DFT results

[r2SCAN+U] MoO2 (Fm-3m): square root of the per-axis mean-square displacement (MSD) of Mo at 298 K = 0.045 angstrom, square root of the per-axis mean-square displacement (MSD) of O at 298 K = 0.057 angstrom
[HSE06+SOC] ordered Mg0.25Hg0.25Zn0.5S (I-42m), n-type carriers: Seebeck coefficient S at T = 300 K and doping concentration 1e+18 cm⁻³ = -297 μV/K, Seebeck coefficient S at T = 300 K and doping concentration 1e+19 cm⁻³ = -123 μV/K, Seebeck coefficient S at T = 300 K and doping concentration 1e+20 cm⁻³ = -33 μV/K
[SevenNet-l3i5 (machine-learned potential)] Nb2CoAl3 (R-3m): lowest optical phonon frequency at Γ (imaginary shown as negative) = 100.5 cm-1
[DFT-r2SCAN] HfZrCuIn (P4mm): formation enthalpy = -0.2 eV atom⁻¹
[DFT-r2SCAN] La7Co2Zn2 (Cmmm): dNN(Zn–Zn) = 2.44 angstrom, minimum La–Co interatomic distance = 2.71 angstrom
[DFT-r2SCAN] BaPtZn3 (Imma): electronic density of states N(EF) with SO coupling = 0.56 per eV per atom
[DFT-r2SCAN] ZrPtZn2 (F-43m): minimum Pt–Zn interatomic distance = 2.76 angstrom, minimum Zr–Pt interatomic distance = 2.76 angstrom, minimum Zr–Zn interatomic distance = 2.76 angstrom
[HSE06+SOC] Y2ZnO4 (C2/m), n-type carriers: maximum power factor per unit relaxation time (PF/τ) at 300 K = 3.0 ×10¹⁰ W/(m K² s), maximum power factor per unit relaxation time (PF/τ) at 600 K = 8.2 ×10¹⁰ W/(m K² s), maximum power factor per unit relaxation time (PF/τ) at 900 K = 14 ×10¹⁰ W/(m K² s)
[r2SCAN+U and HSE06] SrMnSeO6 (P312): maximum squared thickness-shear coupling factor = 0.4 %, maximum effective transverse piezoelectric coefficient e31,f = 0.25 C m⁻², (e31,f²/ε)_max = 0.56 GPa
[DFT-r2SCAN] Y4CSeS2 (P2/m): ε2^inter(0.5 eV) = 38, ε2^inter(0.75 eV) = 16, ε2^inter(1 eV) = 8.2, ε2^inter(1.25 eV) = 5.8, ε2^inter(1.5 eV) = 6.0, ε2^inter(2 eV) = 3.6
[r2SCAN with HSE06 band edges] Er3Si5/ZnSe(001) (remark: this method failed a lab check: a barrier's change between two contacts on one III–V crystal; this method failed a lab check: a barrier's change between two nitrides or other such compounds on Si or Ge; 4f levels left out): n-type Schottky barrier height = 1.03 eV, p-type Schottky barrier height = 1.26 eV
[DD-RSH-CAM] HgIn4P4S (R3m), V_{Hg}: (+2/-1) transition level above the valence band = 0.56 eV, (+2/-1) transition level below the conduction band = 0.67 eV, (-1/-2) double acceptor level above the valence band = 0.76 eV, (-1/-2) double acceptor level below the conduction band = 0.48 eV